Computed values

trigonal Mo5 W1 (space group P-3m1, trigonal) | TM | conventional cell volume (6 atoms) 93.94 Å³
trigonal Ag2 Al3 Co1 (space group P3m1, trigonal) | DFT (PBE) | volume of the conventional unit cell (Z = 1) 92.57 Å³
Ca3Au2Bi (space group P-3m1) | DFT (r2SCAN) | volume of the unit cell 315.6 Å³ | number of formula units Z 2
NaLuMg6S8 (space group Immm) | hybrid DFT (HSE06) | cell volume 588.8 Å³ | number of atoms in the cell 32
CaPtF6 (space group R-3) | r2SCAN+rVV10 | unit cell volume (hexagonal axes, Z = 3) 334.1 Å³
hexagonal Cu3 Pt2 Tb1 (space group P6/mmm, hexagonal) | DFT (r2SCAN) | cell volume V 95.64 Å³ | number of atoms in the cell 6
hexagonal tungsten tetraboride (WB4) (space group P63/mmc, hexagonal) | revPBE | cell volume V 84.10 Å³ | number of atoms in the cell 10
Cu2Ag3 (space group C2/m) | DFT (r2SCAN) | conventional cell volume 150.4 Å³ | number of formula units Z 2